First-principles data

[r2SCAN+rVV10] monoclinic AlVCl₄I₂ [C2/m]: mean bond length between the Al site and its 4 nearest neighbours = 2.312 Å
[r2SCAN meta-GGA] B2 LaP: heat of formation = -1.41 eV per atom; vs expt.: LaP (NaCl type, Fm-3m): formation enthalpy -72.2 kcal/mol
[r2SCAN meta-GGA] HfZrFeGe2 [C2/m]: PDOS(E_F) of hafnium 5d orbitals per eV per atom of Hf = 0.44, PDOS(E_F) of zirconium 4d orbitals per eV per atom of Zr = 0.59, PDOS(E_F) of iron 3d orbitals per eV per atom of Fe = 0.72, PDOS(E_F) of germanium 4s orbitals per eV per atom of Ge = 0.008, PDOS(E_F) of germanium 4p orbitals per eV per atom of Ge = 0.092
[N12-SX] (100)-oriented triclinic Sc₃AuO₆ surface [P1̄], 6.4 Å slab: E_vac − E_VBM = 6.78 eV